Simulation summary

Rb3AgHg2F9 (space group P-3m1)
functional: r2SCAN meta-GGA
volume: 18.0 Å³/atom

TlYbF3 (space group Pm-3m)
functional: DD-PBE0
remark: 4f levels left out
calculated smallest direct gap: 7.040 eV
median energy of the optical transitions: 11.38 eV